DFT results

Compound  Space group  Method  Result
triclinic C₁₅H₁₉NO₄  P-1, no. 2  r2SCAN+rVV10  unit-cell volume (Z = 2) 633.4 Å³; volume per atom 8.120 Å³
cubic aluminum nitride (AlN)  Fm-3m, no. 225  PBE  volume of the unit cell 67.90 Å³; number of atoms in the cell 8
triclinic Rb₂Ti₄H₃F₂₁  P-1, no. 2  r2SCAN  unit cell volume (Z = 2) 893.4 Å³
tetragonal barium titanium nickel arsenide (BaTiNiAs₂)  I-4m2, no. 119  r2SCAN  conventional cell volume 217.7 Å³; number of atoms in the cell 10